Calculated properties

We ran r2SCAN on Ba2Mg3GaGe4 (P-4m2) and found that its N(EF) is 0.20 per eV per atom.

When AuF6Ni (R-3, #148) is calculated with r2SCAN+U, the minimum nickel–fluorine bond distance d_min is 1.98 Å and the minimum gold–fluorine bond distance d_min is 2.02 Å.

We ran r2SCAN on Li2MgPuSe4 (P2/m, #10) and found that its electron mass 2° off the [10−1] direction is 4.9 m₀, its conduction-band effective mass along b is 19 m₀ and its electron mass 2° off the [101] direction is 23 m₀.

We ran r2SCAN shifted to the HSE06 gap on AgBaO8S2 (C2/m, #12) and found that its refractive index n at 15° from [100] (λ = 589 nm) is 1.66, its refractive index at 17° from [001] at a wavelength of 589 nm is 2.04 and its refractive index for 589 nm light polarised parallel to the b-axis is 2.95.

When EuAg2Te2 (P-3m1) is calculated with r2SCAN+rVV10, the electron density-of-states effective mass is 0.058 m₀, the effective density of states in the conduction band at 300 K is 3.5e+17 per cm³, the energy offset of the next same-spin conduction band is 0.75 eV, the spin splitting between the conduction band edges is 0.17 eV, the effective mass of a hole (m*h) is 1.3 m₀ and the mdh* is 1.6 m₀.

We ran r2SCAN on CaAgAuSi2 (I-4m2) and found that its ε2^inter(3 eV) is 14 and its ε2^inter(5 eV) is 7.2.

We ran r2SCAN on Nb3GaC (Cmcm) and found that its specific surface energy of the easiest face in its most favourable termination is 2.18 J/m^2 and its work function of the most stable termination of the lowest-energy surface is 4.39 eV.

We ran HSE06 on CrCsO8P2 (P-3, #147) and found that its calculated band gap Eg is 0.0 eV.

We ran LDA on KO10V4 (Cmcm, #63) and found that its E_form is -2.6 eV per atom.

We ran r2SCAN on Cu2HgSiSTe3 (Cm) and found that its bulk modulus K is 54 GPa.

We ran PBEsol on the (11-20) facet of GaHRbSb (P3m1, #156) (4.4 Å film) and found that its valence band maximum below the vacuum level is 4.1 eV.

When the (110) surface of HfW2O8 (P213) (ending in O (out of Hf2W2O5) over O, W, O, O, 2 O, O, Hf2W2O4 (out of Hf2W2O5) and O) is calculated with r2SCAN, the γ_surf is 0.6 J/m^2.